Task: estimate the r2SCAN+rVV10 result for Ba3PdAs4 in Immm.
Answer: density of states at the Fermi level 0.22 per eV per atom

Q: What does Boltzmann equation in r2SCAN+rVV10 give for NpCaO4 in #12 (remark: without scattering by spins)?
A: The highest-to-lowest directional ratio of lattice thermal conductivity κl at 300 K obtained by solving the BTE with r2SCAN force constants is 1.64, the lattice thermal conductivity along the least conductive direction at 300 K (BTE, r2SCAN) is 8.06 W/(m·K) and the direction-averaged lattice thermal conductivity κL at 300 K from dispersion-corrected r2SCAN is 9.91 W/(m·K).